At the r²SCAN+rVV10 level, RbRhBi3 (P2_1/m) shows a bulk elastic modulus of 27 GPa. According to r²SCAN+SOC, valence-band holes in BiIrTe (P2_13) (remark: The undoped crystal's own electrons and holes change the coefficient by 10 μV/K or more up to 10¹⁸ per cm³ at 600 K and up to 10¹⁹ at 900 K, and the second set's often at heavier doping and lower temperature too. Those values hang on the gap, and on giving electrons and holes the same relaxation time. r2SCAN usually makes a gap too narrow. HSE06 gives these bands a gap of 0.86 eV) has a S (600 K, doping 1e+18 cm⁻³) of 432 μV K⁻¹, a S (600 K, doping 1e+19 cm⁻³) of 414 μV K⁻¹, a S (600 K, doping 1e+20 cm⁻³) of 229 μV K⁻¹ and a S (600 K, doping 1e+21 cm⁻³) of 86 μV K⁻¹. At the DFT-r2SCAN level, Lu4SiSe3 (I4/mmm) (remark: doubtful: it includes the strain energy of another functional's geometry) shows a formation energy of -1.66 eV per atom. At the HSE06+SOC level, holes in In4B6O15 (R3) shows a max. power factor/τ (T = 300 K) of 9.0 ×10¹⁰ W/(m K² s), a max. power factor/τ (T = 600 K) of 12 ×10¹⁰ W/(m K² s) and a max. power factor/τ (T = 900 K) of 12 ×10¹⁰ W/(m K² s). According to DFT-r2SCAN, Sr5Co2N4 (P4/ncc) has an effective mass of conduction electrons within the a–b plane of 1.4 m0 and an effective electron mass in the c direction of 1.9 m0. At the DFT-r2SCAN level, Mg3HfZn4 (I4/mmm) shows a DOS(EF) of 0.34 per eV per atom. At the DFT-r2SCAN level, Sr6MgRu2O12 (C2/m) shows a largest phonon frequency in the Brillouin zone of 807 cm⁻¹, a DOS-weighted average phonon frequency ωav of 303 cm⁻¹, a Debye temperature ΘD based on the mean phonon frequency ⟨ω⟩ of 581 K, a widest phononic band gap of 0 cm⁻¹, a vibrational zero-point energy of 56.4 meV per atom and a mass-specific isochoric heat capacity at 298 K of 0.453 kJ/(kg K). According to DFT-r2SCAN, NiAlAm3S7 (P6_3) has a 300 K effective density of valence-band states NV of 5e+20 cm⁻³, a VB1–VB2 splitting in the spin channel of the VBM of 0.00 eV and an energy distance to the opposite-spin VBM of 0.41 eV. According to DFT-r2SCAN, Y4Zn4AlPb (P4/m) has a cell length a of 7.062 Å, a lattice constant c of 4.489 Å, a theoretical density of 6.314 g/cm^3, an avg. NN distance rNN of 2.761 Å, a smallest first-neighbour distance of zinc of 2.484 Å and a maximum first-shell Zn–neighbour separation r_max of 3.169 Å. According to r²SCAN+SOC, CuRhS2 (R-3m) (remark: The undoped crystal's own electrons and holes change the coefficient by 10 μV/K or more up to 10¹⁸ per cm³ at 600 K and up to 10¹⁹ at 900 K, and the second set's often at heavier doping and lower temperature too. Those values, of which some even have their sign reversed, hang on the gap, and on giving electrons and holes the same relaxation time. r2SCAN usually makes a gap too narrow. HSE06 gives these bands a gap of 1.65 eV) has a S_undoped(600 K) with DOS scattering of -725 μV K⁻¹ and a S_undoped(900 K) with DOS scattering of -488 μV K⁻¹. At the DFT-r2SCAN level, AgCu3O2 (R-3m) shows an effective mass of conduction electrons within the a–b plane of 1.5 m0 and an effective electron mass in the c direction of 1.0 m0. At the r²SCAN+rVV10 level, a Sb(0001) coating on Pt-terminated delafossite-structured PtCoO2(0001) (remark: this method failed its lab check) shows a work of separation of 3.14 J m⁻², a min(W_sep, 2γ_metal) of 0.60 J m⁻² and an equilibrium contact angle of 0 °. According to r²SCAN+U+rVV10, C8H16CoO12 (P-1) has a Neel temperature of 0.074 K, a mean-field ordering temperature of 0.65 K, a Weiss temperature θW of -0.65 K, a width of the magnon spectrum of 0.10 meV and a maximum spin wave speed c_max of 0.050 km s⁻¹. At the r²SCAN+rVV10 level, GeTeSe (P2_1/c) shows a theoretical min. direct gap of 0.86 eV. According to DFT-r2SCAN, Ta2Ga (I4/mcm) has a tantalum electric field gradient (Vzz) of 9.15 ×10²¹ V/m², a tantalum electric field gradient (EFG) asymmetry parameter of 0.96, an absolute value of eQV_zz/h at the tantalum nucleus of 702 MHz, a Ta NQR frequency ν_NQR (highest line) of 135 MHz, a gallium electric field gradient (Vzz) of 6.94 ×10²¹ V/m² and a gallium electric field gradient (EFG) asymmetry parameter of 0.00. According to PET-OMat-S (machine-learned potential), SrCaMg2Cu4 (P4/mmm) (2 + 2 superlattice) has a formation energy of -0.03 eV per atom. At the rVV10 level, LuH2I (R-3m) shows a lowest optical phonon frequency at Γ (imaginary shown as negative) of 36.60 cm⁻¹. At the DFT-HSE06 level, N on O's site in PdSeO3 (C2/m) (site 4i at 0.11 0 0.87) shows an acceptor level (0/−1) above Ev of 1.82 eV and an acceptor level (0/−1) below Ec of 0.37 eV. At the r²SCAN+rVV10 level, C14H24Ge2 (C2/m) (remark: doubtful) shows a me* of 2.22 m0. At the DFT-HSE06 level, SrPb2O2Cl2 (C2/m) shows a theoretical min. direct gap of 3.49 eV, a theoretical fundamental gap including spin–orbit effects of 3.27 eV and a theoretical smallest same-k valence-to-conduction gap with SOC of 3.37 eV. At the r²SCAN+rVV10 with HSE06 band edges level, a film of trigonal GeO2(10-10) on cubic MgAl2O4(111) shows a hole barrier from GeO2 into MgAl2O4 of -0.67 eV and an electron barrier from MgAl2O4 into GeO2 of -2.51 eV. According to DFT-r2SCAN, Nb2CuC (R-3m) (on the lattice of Nb2AuC) (remark: without LO-TO splitting) has an ω_max(Γ) of 602 cm⁻¹. According to DFT-r2SCAN, Ba2Cu4GaGe3 (P-4m2) has an avg. Bader vol. (Ba) of 24.5 Å3, an avg. Bader vol. (Cu) of 16.5 Å3, an avg. Bader vol. (Ga) of 18.8 Å3 and an avg. Bader vol. (Ge) of 22.1 Å3. According to DFT-r2SCAN, HfGa2-type TiAl2 has a resistivity temperature coefficient α at 300 K of 0.41 % per K, an electrical resistivity at 77 K of 1.3 μΩ cm, a 300 K resistivity of a 8 nm line along the most conductive of the three axes of 32 μΩ cm, a current-weighted MFP at 300 K of 13 nm, a Drude scattering time τ at 300 K of 25 fs and a Wiedemann–Franz estimate of κe at T = 300 K of 43 W/mK.